| formula | case | method | remark | E_rel (replacing Ti, TiC atomic layer 3, ref. main interface site) [eV] | relative energy (Ti site in bulk-like TiC vs. main interface site) [eV] |
|---|---|---|---|---|---|
| TiC contact, (111) face, on the (000-1) face of 4H-SiC, with molybdenum on titanium sites at the interface | 3.05×10¹⁴ per cm² | HSE06 | an idealized interface; the same calculation in r2SCAN failed its lab check on Si and Ge | 0.00 | -0.05 |